Calculated properties

| Crystal | Symmetry | Functional | Result | measured |
|---|---|---|---|---|
| Al1 Cu1 | I4₁/amd, No. 141 | r2SCAN | energy above the convex hull 103 meV atom⁻¹; atomisation energy per atom 3.88 eV per atom; D(EF) 0.33 per eV per atom; bare electronic specific heat coefficient γ 1.56 mJ/(mol K²); D_calc 5.70 g/cm3 | Al1 Cu1 (η, C2/m): density = 5.31 g/cm³ |
| Mo2 Sc1 W1 | Imm2, No. 44 | r2SCAN | energy above the convex hull 122 meV atom⁻¹; atomisation energy per atom 5.70 eV per atom; D(EF) 0.79 per eV per atom; bare electronic specific heat coefficient γ 7.40 mJ/(mol K²); D_calc 10.48 g/cm3; formation enthalpy with spin-orbit coupling 0.123 eV per atom | - |
| Au1 Mg1 Y2 | P4/mmm, No. 123 | r2SCAN | energy above the convex hull 58 meV atom⁻¹; atomisation energy per atom 3.86 eV per atom; D(EF) 0.79 per eV per atom; bare electronic specific heat coefficient γ 7.40 mJ/(mol K²); D_calc 6.61 g/cm3; formation enthalpy with spin-orbit coupling -0.529 eV per atom | - |
| Ba1 Bi1 Y1 | I4/mmm, No. 139 | r2SCAN+rVV10 | energy above the convex hull 30 meV atom⁻¹; atomisation energy per atom 3.94 eV per atom; D(EF) 0.67 per eV per atom; bare electronic specific heat coefficient γ 4.77 mJ/(mol K²); D_calc 6.46 g/cm3; formation enthalpy with spin-orbit coupling -0.880 eV per atom | - |
| Rh1 Ti3 Zr2 | R3̄m, No. 166 | r2SCAN | energy above the convex hull 0.0 meV atom⁻¹; atomisation energy per atom 5.51 eV per atom; D(EF) 1.13 per eV per atom; bare electronic specific heat coefficient γ 16.02 mJ/(mol K²); D_calc 6.48 g/cm3 | - |
| Am1 Rb1 Te2 | R3̄m, No. 166 | r2SCAN+rVV10 | energy above the convex hull 1 meV atom⁻¹; atomisation energy per atom 3.54 eV per atom; D(EF) 0.75 per eV per atom; bare electronic specific heat coefficient γ 7.04 mJ/(mol K²); D_calc 6.28 g/cm3; formation enthalpy with spin-orbit coupling -1.444 eV per atom | - |
| Au2 Pt1 Sb2 Sn2 | C2/m, No. 12 | r2SCAN | energy above the convex hull 77 meV atom⁻¹; atomisation energy per atom 3.67 eV per atom; D(EF) 0.44 per eV per atom; bare electronic specific heat coefficient γ 7.28 mJ/(mol K²); D_calc 10.88 g/cm3; formation enthalpy with spin-orbit coupling -0.222 eV per atom | - |
| Mo1 Pd2 Pt1 | I4/mmm, No. 139 | r2SCAN | energy above the convex hull 75 meV atom⁻¹; atomisation energy per atom 5.01 eV per atom; D(EF) 0.60 per eV per atom; bare electronic specific heat coefficient γ 5.60 mJ/(mol K²); D_calc 14.01 g/cm3; formation enthalpy with spin-orbit coupling -0.131 eV per atom | - |
| Sc1 Si1 | Pnma, No. 62 | r2SCAN | energy above the convex hull 6 meV atom⁻¹; atomisation energy per atom 5.21 eV per atom; D(EF) 0.45 per eV per atom; bare electronic specific heat coefficient γ 2.12 mJ/(mol K²); D_calc 3.36 g/cm3 | Sc1 Si1 (CrB type, Cmcm): density = 3.36 g/cm³ |
| Ga5 Ni8 Zn36 | P4̄3m, No. 215 | r2SCAN | energy above the convex hull 17 meV atom⁻¹; atomisation energy per atom 2.29 eV per atom; D(EF) 0.11 per eV per atom; bare electronic specific heat coefficient γ 12.7 mJ/(mol K²); D_calc 7.93 g/cm3 | density = 7.6 g/cm³ (cubic, X-ray diffraction) |
| Ca3 Rh1 Sr1 | P1̄, No. 2 | r2SCAN | energy above the convex hull 37 meV atom⁻¹; atomisation energy per atom 2.90 eV per atom; D(EF) 0.62 per eV per atom; bare electronic specific heat coefficient γ 7.25 mJ/(mol K²); D_calc 2.87 g/cm3 | - |
| Ba2CuTaS6 | P-3m1 | r2SCAN | energy above the convex hull 85 meV atom⁻¹; atomisation energy per atom 4.77 eV per atom; D(EF) 0.29 per eV per atom; bare electronic specific heat coefficient γ 6.8 mJ/(mol K²); D_calc 5.19 g/cm3; formation enthalpy with spin-orbit coupling -1.404 eV per atom | - |
| TiAuZn6 | P4/mmm | r2SCAN | energy above the convex hull 27 meV atom⁻¹; atomisation energy per atom 2.29 eV per atom; D(EF) 0.32 per eV per atom; bare electronic specific heat coefficient γ 6.00 mJ/(mol K²); D_calc 9.01 g/cm3; formation enthalpy with spin-orbit coupling -0.183 eV per atom | - |
| Hf4CoCu | P4/mmm | r2SCAN | energy above the convex hull 27 meV atom⁻¹; atomisation energy per atom 5.87 eV per atom; D(EF) 0.65 per eV per atom; bare electronic specific heat coefficient γ 9.24 mJ/(mol K²); D_calc 12.71 g/cm3; formation enthalpy with spin-orbit coupling -0.194 eV per atom | - |
| Au1 Co1 Zr2 | P4/mmm, No. 123 | r2SCAN | energy above the convex hull 57 meV atom⁻¹; atomisation energy per atom 5.28 eV per atom; D(EF) 0.81 per eV per atom; bare electronic specific heat coefficient γ 7.60 mJ/(mol K²); D_calc 9.96 g/cm3; formation enthalpy with spin-orbit coupling -0.418 eV per atom | - |
| I2 Rh1 Th2 | C2/m, No. 12 | r2SCAN+rVV10 | energy above the convex hull 0.0 meV atom⁻¹; atomisation energy per atom 5.47 eV per atom; D(EF) 0.56 per eV per atom; bare electronic specific heat coefficient γ 6.55 mJ/(mol K²); D_calc 8.15 g/cm3; formation enthalpy with spin-orbit coupling -1.176 eV per atom | - |